[SevenNet-l3i5 (machine-learned potential)] AlGaAs2 [P4/mmm]: conventional cell volume = 76.01 Å³, number of atoms in the cell = 4, volume per atom = 19.00 Å³
[GFN1-xTB (tight binding)] Sn4Ge10SiC [P1]: volume of the conventional unit cell (16 atoms) = 379.4 Å³, volume per atom = 23.71 Å³